Q: What does r²SCAN with HSE06 band edges give for Mn at the Nb position in Nb2Sr4O9 (P63/m)?
A: The number of unpaired spins in charge state +2 is 0.00, the number of unpaired spins in charge state +1 is 1, the number of unpaired spins in charge state 0 is 2, the number of unpaired spins in charge state -1 is 3 and the number of unpaired spins in charge state -2 is 4.

Task: estimate the DFT-r2SCAN result for AgYCa2S4 (P2/m).
Answer: 4d orbital population per Ag atom (occupied states) 9.9, occupied Ag 4d band center relative to the valence band maximum -2.62 eV, 4d orbital population per Y atom (occupied states) 1.7, 3p orbital population per S atom (occupied states) 5.1 and occupied S 3p band center relative to the valence band maximum -2.54 eV

Task: estimate the DFT-r2SCAN result for L21 VRu2Si.
Answer: enthalpy of formation -0.64 eV atom⁻¹

Q: What does DFT-r2SCAN give for ScMg2Zr (P4/mmm)?
A: The reflectance at a wavelength of 450 nm is 63 %, the reflectance at a wavelength of 550 nm is 62 %, the reflectance at a wavelength of 633 nm is 60 % and the reflectance at a wavelength of 650 nm is 59 %.